At the r2SCAN+rVV10 level, TlYSeS (P63mc) shows a main component V_zz of the EFG tensor at S of 0.69 ×10²¹ V/m², a sulfur electric field gradient (EFG) asymmetry parameter of 0.00, a modulus of the sulfur nuclear quadrupole coupling e²Qq/h of 1.16 MHz and a highest pure quadrupole resonance frequency of sulfur of 0.580 MHz.
At the DFT (r2SCAN) level, V3Ni2Rh3 (Immm) shows a main component V_zz of the EFG tensor at Ni of 1.12 ×10²¹ V/m², a nickel electric field gradient (EFG) asymmetry parameter of 0.34, a modulus of the nickel nuclear quadrupole coupling e²Qq/h of 4.40 MHz and a highest pure quadrupole resonance frequency of nickel of 2.24 MHz.